First-principles data

We ran HSEsol on ordered Cu3Ta0.5Nb0.5Te4 in P-4m2 and found that its cell volume is 415.5 Å³ and its number of atoms in the cell is 16. We ran DFT (r2SCAN) on SrRu2O6 in P-31m and found that its volume of the unit cell (9 atoms) is 122.3 Å³. When InAl4Sb5 in I-4 is calculated with SevenNet-l3i5 (machine-learned potential), the conventional cell volume is 627.6 Å³ and the number of formula units Z is 2. We ran DFT (r2SCAN) on Hf2S in P63/mmc and found that its unit cell volume (6 atoms) is 116.3 Å³. We ran DFT (r2SCAN) on Ba2La2Mg2TiWO12 in P-3m1 and found that its volume of the conventional unit cell (Z = 3) is 758.4 Å³. When Hf2TiMoC4 in C2/m is calculated with PET-OMat-S (machine-learned potential), the cell volume is 181.0 Å³ and the number of atoms in the cell is 16. When NaMnCl4 in Fdd2 is calculated with r²SCAN+U, the volume of the conventional unit cell (Z = 8) is 1166 Å³. We ran DFT (r2SCAN) on BaNi3 in P63/mmc and found that its unit-cell volume (8 atoms) is 153.5 Å³. When Ir2CuZn5 in I4/mmm is calculated with DFT (LDA), the unit cell volume (16 atoms) is 205.6 Å³. We ran DFT (LDA) on BaSnO3 in R-3 and found that its unit cell volume (hexagonal axes, 30 atoms) is 473.9 Å³. We ran DFT (r2SCAN) on CuSiAsS in R3m and found that its unit-cell volume (hexagonal axes) is 228.2 Å³ and its number of formula units Z is 3. When wurtzite BAs is calculated with DFT (r2SCAN), the volume of the conventional unit cell (Z = 2) is 54.69 Å³ and the volume per atom is 13.67 Å³. When La2Pd4Ga3Sn in P-4m2 is calculated with DFT (r2SCAN), the cell volume V is 203.8 Å³ and the number of formula units Z is 1. We ran hybrid DFT (HSE06) on LiVO3 in R-3 and found that its unit cell volume (hexagonal axes, Z = 6) is 290.6 Å³ and its volume per atom is 9.686 Å³. We ran DFT (r2SCAN) on CoB2 in Pnma and found that its unit cell volume is 86.64 Å³, its number of formula units Z is 4 and its volume per atom is 7.220 Å³. We ran revPBE on LiCrF3 in P213 and found that its unit cell volume is 242.9 Å³ and its number of atoms in the cell is 20. When K3GaH6 in Fm-3m is calculated with SG4, the cell volume V is 607.2 Å³ and the number of formula units Z is 4. We ran r²SCAN+rVV10 on ordered In0.25Ga0.75Se0.75S0.25 in P3m1 and found that its cell volume V is 199.0 Å³, its number of atoms in the cell is 8 and its volume per atom is 24.87 Å³. We ran rSCAN on TiSi3C4 in P3m1 and found that its conventional cell volume is 87.69 Å³, its number of atoms in the cell is 8 and its volume per atom is 10.96 Å³. When MAX-phase Cr2AlC is calculated with DFT (PBEsol), the cell volume (Z = 2) is 86.24 Å³. When Hf2GeSiO8 in I-4 is calculated with DFT (PBE), the cell volume is 245.2 Å³ and the number of formula units Z is 2. We ran DFT (PBEsol) on fergusonite LuNbO4 and found that its unit cell volume (24 atoms) is 281.4 Å³. We ran PW91 on rock-salt InP in Fm-3m and found that its conventional cell volume (Z = 4) is 170.3 Å³ and its volume per atom is 21.28 Å³. We ran DFT (PBEsol) on Al2GaP2As in I-4m2 and found that its volume of the unit cell (Z = 2) is 253.6 Å³.